DFT (r2SCAN) predicts that AcAgOTe [P4/nmm] has a lowest optical phonon at the zone centre (negative if imaginary) of 45.15 cm⁻¹.
DFT (r2SCAN) predicts that CeRhGe [Pnma] has a mean interband ε2 from 800 to 2500 nm of 36.
DFT (r2SCAN) predicts that intermetallic Y$_2$AgIn$_2$ [Amm2] has an absorption of a small sphere in water (400 to 700 nm) of 16 μm²/μm³ and an absorption of a small sphere in water (700 to 1350 nm) of 7.5 μm²/μm³.
DFT (r2SCAN) gives scandium platinum telluride (Sc$_5$Pt$_{26}$Te$_{10}$) [I4] a shear modulus of 38 GPa and a Young's modulus of 95 GPa.
r2SCAN+U gives LiMo$_2$(PO$_4$)$_3$ [P-1] a net magnetic moment of 0.00 μB per atom.
r2SCAN+U+rVV10 predicts that CsW3Cl9 [P-3] has an energy above hull of 134 meV/atom and a density of 5.13 g/cm³.
r2SCAN+rVV10 with HSE06 band edges predicts that the orthorhombic perovskite-structured YAlO$_3$ (100)/TiAl (101) interface has an electron barrier of 2.67 eV.
r2SCAN + spin-orbit coupling predicts that calcium iron silicide (CaFeSi$_3$) [I4mm] has a magnetic anisotropy constant of 0.13 MJ/m³ and a magnetic anisotropy energy of 0.065 meV per magnetic atom.
hybrid DFT (HSE06) predicts that the (Sr$_{\mathrm{Hf}}$ + Ta$_{\mathrm{Hf}}$) complex in hafnium oxide (HfO$_2$) [Pca2$_1$] has a transition level above valence band (-1/-2) of 4.98 eV and a transition level below conduction band (-1/-2) of 1.11 eV.
PET-OMat-S (machine-learned potential) predicts that intermetallic Co$_2$Al$_2$Sn [P-3m1] has an elastic constant C44 of 61.77 GPa, a Poisson's ratio (Hill average) of 0.283, a longitudinal speed of sound in a polycrystal of 5.853 km/s, a transverse speed of sound in a polycrystal of 3.218 km/s and an elastic Debye temperature of 431.8 K.
optB88-vdW predicts that lithium hafnium sulfide (Li$_4$HfS$_4$) [I-42m] has a hole mass (harmonic mean over directions) of 1.533 m_e, a shear modulus (Hill average) of 13.88 GPa, a Young's modulus (Hill average) of 35.39 GPa, an elastic constant C11 of 59.97 GPa and an elastic constant C12 of 13.22 GPa.
DFT (r2SCAN) gives IrSe$_2$F [C2/m] an elastic constant (C46) of 11.4 GPa.
r2SCAN+D3(BJ) predicts that Re$_{\mathrm{Ga}}$ (site 2 of 2) in calcium gallium oxide (CaGa$_4$O$_7$) [C2/c] (1 in 8) has a calculated widest gap near the Fermi level of 1.997 eV and a calculated gap between filled and empty levels of 0.914 eV.
r2SCAN+D3(BJ) gives Ge$_2$H$_8$N$_2$ [P2$_1$/c] a volume of 10.6 Å³ per atom.
r2SCAN with HSE06 band edges predicts that v$_{\mathrm{O}}$ in In$_6$TeO$_{12}$ [R-3] (site 18f at 0.02 0.22 0.4, in the growth that favours it most) (remark: further charges may be stable) has a formation energy with Fermi level at valence band top (charge +2) of -3.20 eV, a formation energy with Fermi level at valence band top (charge +1) of -0.41 eV and a formation energy with Fermi level at valence band top (charge 0) of 2.37 eV.
DFT (LDA) gives Pb$_2$ZnO$_2$I$_2$ [C2/m] (on the lattice of Pb2CdO2I2) a lowest optical phonon at the zone centre (negative if imaginary) of 44.23 cm⁻¹.
PBEsol on HSE06 bands gives electrons in the conduction band of alpha-GaN a highest phonon energy of 92 meV.
DFT (r2SCAN) gives NbWMn4 intermetallic [F-43m, No. 216] a calculated band gap with spin-orbit coupling of 0.00 eV.
HSE06 + spin-orbit coupling gives electrons in the conduction band of chalcopyrite MgGeP$_2$ a Seebeck coefficient at 900 K (doping 1e+18 per cm³) of -648 μV/K, a Seebeck coefficient at 900 K (doping 1e+19 per cm³) of -451 μV/K, a Seebeck coefficient at 900 K (doping 1e+20 per cm³) of -265 μV/K and a Seebeck coefficient at 900 K (doping 1e+21 per cm³) of -125 μV/K.
hybrid DFT (HSE06) predicts that the (11-20) surface of potassium cadmium chloride (K$_4$CdCl$_6$) [R-3c] (terminated by 2 K, with 2 Cl beneath, from the bulk band edges) has a surface ionization energy of 6.84 eV.
r2SCAN+U gives barium iron oxide (Ba$_3$Fe$_2$O$_8$) [C2/m] an electron mass (at 2° from c) of 1.1 m_e, an electron mass (along b) of 1.3 m_e and an electron mass (at 2° from the normal to the bc plane) of 6.0 m_e.
r2SCAN with HSE06 band edges predicts that Y$_{\mathrm{Zr}}$ in calcium yttrium zirconium oxide (CaY$_2$ZrO$_6$) [R3] (in the growth that favours it most) (remark: further charges may be stable) has a formation energy with Fermi level in mid gap of -0.28 eV.
DFT-PBEsol predicts that the (11-20) surface of intermetallic La$_6$Ag$_2$Zn [P-3m1] (10.9 Å film) has a surface energy of 0.77 J/m².
r2SCAN with HSE06 band edges gives N on P's site in BaGe2P2 [P42mc] (in the growth that favours it most) a formation energy with Fermi level at valence band top (charge 0) of 1.52 eV.